First-principles data

Task: estimate the r²SCAN+rVV10 result for BiPS4 (space group Ibca).
Answer: net magnetic moment 0.00 μB per formula unit